DFT results

Calculations on AlGa<sub>3</sub>InP<sub>5</sub> (R3m, #160) with PBEsol yield a mean electron effective mass of 0.12 electron masses.

Calculations on wurtzite GeSi with r²SCAN yield a mean electron effective mass of 0.27 electron masses.

With LDA (VWN), we obtain for As<sub>2</sub>Se<sub>3</sub> (P-3m1, #164) a mean electron effective mass of 0.12 electron masses. As measured, As2Se3 (phase not stated) has an electron mass of 0.36 m_e.

Calculations on C<sub>4</sub>H<sub>10</sub>N<sub>2</sub>O<sub>4</sub> (P2<sub>1</sub>2<sub>1</sub>2<sub>1</sub>, #19) (-1% isotropic strain within the (001) plane) with HSE06+D3 yield a mean electron effective mass of 3.01 electron masses.

With LDA, we obtain for KSeO2Cl (P21/m) (remark: doubtful) a mean electron effective mass of 0.48 electron masses.

Calculations on YSbSe<sub>3</sub> (R-3, #148) with r²SCAN+rVV10 yield a mean electron effective mass of 0.61 electron masses.

With BLYP, we obtain for Ga2SeTeS (Cc) a mean electron effective mass of 0.16 electron masses.

Calculations on PbHf<sub>3</sub>Ba<sub>4</sub>O<sub>12</sub> (P4/mmm, #123) with AM05 yield a mean electron effective mass of 0.48 electron masses.

With r²SCAN+rVV10, we obtain for ZnRbCsBr<sub>4</sub> (P2<sub>1</sub>/m, #11) a mean electron effective mass of 0.39 electron masses.

Calculations on SrAl2As2O7 (R32) with r²SCAN yield a mean electron effective mass of 1.40 electron masses.

Calculations on Ba2Sr2SeSTe2 (Pm) (periodic 2/2 multilayer) with MS1 (remark: doubtful) yield a mean electron effective mass of 0.42 electron masses.

With r²SCAN+D3(BJ)-ATM, we obtain for MgCd2Zn3Te6 (P3m1) a mean electron effective mass of 0.12 electron masses.

Calculations on KN3O4 (P21/c) with r²SCAN yield a mean electron effective mass of 15.00 electron masses.

With r²SCAN+D3(BJ)-ATM, we obtain for La<sub>2</sub>MgO<sub>4</sub> (Imma, #74) a mean electron effective mass of 0.52 electron masses.

With r²SCAN, we obtain for InBN<sub>2</sub> (P-4m2, #115) a mean electron effective mass of 0.18 electron masses.

Calculations on SrCs<sub>4</sub>H<sub>6</sub> (R-3c, #167) with r²SCAN+rVV10 yield a mean electron effective mass of 1.30 electron masses.